First-principles data

Compound, Symmetry, Theory, Conventional cell volume (10 atoms) [Å³]
intermetallic Y₂Ir₂Sn, No. 71, r2SCAN+rVV10, 212.6